First-principles data

compound	symmetry	system	theory	binding energy (BE) of one additional He atom [eV]	partial atomic volume of a single added He atom [Å^3]	difference in total cell magnetic moment (with minus without one interstitial He atom) [Bohr magnetons]
Ti<sub>2</sub>WAl<sub>2</sub>C<sub>4</sub>	P-6m2, #187	point defect He<sub>i</sub>	r2SCAN	-2.37	3.5	0.00
Nb<sub>4</sub>VSi<sub>3</sub>	P-31m, #162	point defect He<sub>i</sub>	r2SCAN	-2.28	4.3	0.00